Formula & Space group & Case & Method & Remark & Result \\
\hline
SrZn2(AsO4)2 & P21/c & - & r2SCAN & - & 46 component of the elastic stiffness tensor in Voigt notation -6.1 GPa \\
ErTiSi & P4/nmm & - & r2SCAN & - & unscreened Drude plasma energy 2.83 eV; lowest bare plasma energy over all polarisations 1.75 eV; position of the lowest plasmon resonance 15.73 eV; total solar absorptance of an opaque surface 51 %; light transmittance τ_v of a 10 nm layer 24 %; hyperbolic bandwidth 0.00 eV \\
Sc2GaS4 & Fd-3m & - & r2SCAN & - & mean Bader atomic volume of scandium 10.3 Å^3; mean Bader atomic volume of gallium 13.7 Å^3; mean Bader atomic volume of sulfur 27.3 Å^3 \\
FeNi2ZnC & P4/mmm & - & r2SCAN & - & mean Bader atomic volume of iron 10.6 Å^3; mean Bader atomic volume of nickel 11.0 Å^3; mean Bader atomic volume of zinc 12.5 Å^3; mean Bader atomic volume of carbon 8.2 Å^3 \\
Na3BP2 & P21/c & Si-on-P substitution, at (0.0, 0.72, 0.36) on a 4e lattice site & r2SCAN with HSE06 band edges & - & unpaired-spin count for q = +1 2; unpaired-spin count for q = 0 1; unpaired-spin count for q = -1 0.00 \\
Ag2CoBr4 & I-42m & - & r2SCAN+U+rVV10 & - & ΔE_hull 63 meV atom⁻¹; calculated density 5.24 g/cm^3 \\
RbLaS2 & R-3m & - & r2SCAN+rVV10 & - & DOS-weighted average of E − E_VBM over occupied S 3p states -0.91 eV \\
Ca4GeS5 & I4 & (100) slab, 13.3 Å thick layer & HSE06 & - & calculated minimum direct band gap 3.111 eV \\
ScAlCO & R-3m & - & r2SCAN & - & static dielectric constant 21.8 \\
Cs2PaO4 & I4/mmm & - & HSE06 & - & calculated minimum vertical gap between the valence and conduction bands 0.72 eV \\
CrFe7 & I4/mmm & - & r2SCAN & - & mean Bader atomic volume of chromium 11.1 Å^3; mean Bader atomic volume of iron 11.8 Å^3 \\
ScNbPt2Sn2 & Pmn21 & - & r2SCAN & - & m*_h,a 0.43 m₀; c-axis hole mass m_h,c 1.1 m₀; hole effective mass along b 3.7 m₀ \\
double perovskite NaBa2OsO6 & - & - & r2SCAN & - & Ba 5d contribution to N(E_F) in states per eV per Ba atom 0.10; Os 5d contribution to N(E_F) in states per eV per Os atom 1.71; O 2p contribution to N(E_F) in states per eV per O atom 0.29 \\
P63/mcm Hf5Ge3(0001) on Fm-3m CaF2(111) & - & - & r2SCAN+rVV10 & - & smallest cross-interface atomic separation 2.15 angstrom; interface dipole barrier 1.23 eV \\
Ag2CdSnTe2Se2 & C2 & - & r2SCAN+rVV10 & - & calculated density 5.89 g/cm^3; decomposition energy ΔE_d (compound minus competing phases) 40 meV atom⁻¹; cohesion energy 2.97 eV atom⁻¹ \\
Rb2BaCd2S4 & C2/m & - & PET-MAD-S 1.6 (machine-learned potential) & - & volume 31.1 Å³/atom \\
ZrAu2Zn3 & P6/mmm & - & r2SCAN & metallic, and in good metals electrons carry most of the heat & Pugh's ratio B/G 2.36; longitudinal sound velocity 4.37 km s⁻¹; v_t 2.28 km s⁻¹; average sound velocity 2.55 km s⁻¹; T_Debye 296 K; minimum lattice thermal conductivity 0.76 W m⁻¹ K⁻¹ \\
Fe2PdNi2 & P4/mbm & (100) slab, 10.1 Å thick layer & TASK & - & D(E) averaged from about 0.2 eV below to about 0.2 eV above E_F 0.532 states/eV per atom; spin polarization near the Fermi level -53.50 %; maximum spin magnetic moment on a single atom 3.367 μB \\
BaBi2O5 & Cmcm & - & HSE06 & - & calculated bandgap energy 0.00 eV \\
Ba2Ag3In5 & P-4m2 & - & r2SCAN & - & mean Bader effective charge Q_B of Ba 1.28 e; mean Bader effective charge Q_B of Ag -0.47 e; mean Bader effective charge Q_B of In -0.23 e \\
RbZnSb & P-6m2 & - & r2SCAN+rVV10 & - & shortest Zn–Sb distance 2.61 angstrom; shortest Rb–Zn distance 3.82 angstrom \\
CaCdV2O7 & C2 & - & PBEsol & - & isotropic shear modulus μ (Hill approximation) 28.38 GPa; E_Hill 76.57 GPa; Poisson's ratio (Hill) 0.349; longitudinal acoustic velocity (polycrystalline average) 5.613 km s⁻¹; speed of sound (shear waves, polycrystal) 2.704 km s⁻¹ \\
Li3NpSe4 & P2/c & - & r2SCAN & - & electron mass parallel to the c-axis 1.4 m₀; electron effective mass along b 3.7 m₀; electron effective mass perpendicular to the bc plane 28 m₀ \\
C14H14Cl4O & P-1 & - & r2SCAN+rVV10 & - & ΔE_hull 161 meV atom⁻¹; cohesion energy 4.69 eV atom⁻¹; calculated density 1.75 g/cm^3 \\